CaGdCoNi₃ [R3m, no. 160] by DFT-r2SCAN -> total spin moment per formula unit 5.1 μB
Sr₂ZnF₆ [Ccce, no. 68] by DFT-r2SCAN -> magnetic moment 0.00 μB/formula unit
Th₃BeSi₃H₂ [P6̄2m, no. 189] by DFT-r2SCAN -> magnetic moment per formula unit 0.00 μB
Cr₅P₃ [P6₃/mcm, no. 193] by DFT-r2SCAN -> magnetic moment per formula unit 0.00 μB